Computed values

We ran WC on the (100) surface of Co3Ag2Al (C2/m) (12.2 Å film) and found that its total magnetic moment per atom is 0.78 μB/atom.